Simulation summary

With PET-OMat-S (machine-learned potential), we obtain for GaV$_2$Ta$_2$Ge (No. 12) a volume of the conventional unit cell of 184.2 Å³ and a number of formula units Z of 2.
With r²SCAN+U+rVV10, we obtain for NdCs$_4$H$_2$S$_2$ (No. 164) a volume of the conventional unit cell (Z = 1) of 323.5 Å³.
With r2SCAN, we obtain for RhCaAs (No. 139) a volume of the conventional unit cell of 235.0 Å³, a number of atoms in the cell of 12 and a volume per atom of 19.58 Å³.
With r²SCAN+rVV10, we obtain for HfMgO$_3$ (No. 161) a volume of the conventional unit cell (hexagonal axes) of 338.1 Å³ and a number of atoms in the cell of 30.
Calculations on InCuS (Pnma) with PBEsol yield a volume of the conventional unit cell (12 atoms) of 231.8 Å³.
Calculations on SnGeSi5C5 (Cm) with PBEsol yield a volume of the conventional unit cell of 402.1 Å³ and a number of formula units Z of 2.
With PBEsol, we obtain for GeSi$_3$O$_8$ (No. 47) a volume of the conventional unit cell of 99.01 Å³ and a number of atoms in the cell of 12.
Calculations on CrWO$_6$ (No. 6) with LDA+U yield a volume of the conventional unit cell of 113.0 Å³, a number of formula units Z of 1 and a volume per atom of 14.12 Å³.